formula  symmetry  case  method  remark  peak thermoelectric power factor per relaxation time at 300 K [×10¹⁰ W/(m K² s)]  peak thermoelectric power factor per relaxation time at 600 K [×10¹⁰ W/(m K² s)]  peak thermoelectric power factor per relaxation time at 900 K [×10¹⁰ W/(m K² s)]
CuAlCOCl4  P-1, triclinic  conduction electrons  r2SCAN with spin–orbit coupling  The electrons are so heavy that they may hop rather than move in bands, which the calculation assumes  3.8  3.7  3.2